Computed values

ordered Cs<sub>0.5</sub>Li<sub>0.5</sub>BC<sub>7</sub> (#38) by r²SCAN -> magnetic moment 0.00 μB per atom
Y3Ga5 (Cmcm) by r²SCAN -> average Bader volume per Y atom 16.6 Å³, average Bader volume per Ga atom 23.8 Å³
antipolar orthorhombic zirconia, Zr monovacancy (V<sub>Zr</sub>) by r2SCAN with HSE06 band edges (remark: further charges may be stable) -> number of unpaired electrons (q = +2) 2, number of unpaired electrons (q = +1) 1, number of unpaired electrons (q = 0) 0.00, number of unpaired electrons (q = -1) 1, number of unpaired electrons (q = -4) 0.00
Pb-Ag-Bi compound PbAgBi (#186) by GGA-PBEsol -> mean density of states in a window of roughly ±0.2 eV centred on E<sub>F</sub> 0.301 states/eV per atom, isotropic shear modulus μ (Hill approximation) 12.62 GPa, Hill-averaged Young's modulus 35.04 GPa, C<sub>11</sub> 74.58 GPa, C<sub>12</sub> 58.74 GPa, C<sub>13</sub> 44.07 GPa
manganese zirconium tantalum oxide (MnZr<sub>2</sub>TaO<sub>8</sub>) (#12) by r2SCAN+U -> theoretical min. direct gap 1.60 eV, theoretical band gap with SOC 1.36 eV
CsMo(SO<sub>4</sub>)<sub>2</sub> (#147) by r2SCAN+U -> effective mass of conduction electrons within the a–b plane 5.5 m0
defect chalcopyrite zinc thiogallate by HSE06 -> enthalpy of formation -0.87 eV per atom
PdSeO3 (P21/m), O vacancy, site 4f at 0.3 0.54 0.29, in equilibrium with the phases into which the crystal would decompose by r2SCAN+rVV10 with HSE06 band edges -> ΔE<sub>f</sub>(q = 0) with the Fermi energy at the VBM 0.88 eV, ΔE<sub>f</sub>(q = -1) with the Fermi energy at the VBM 3.25 eV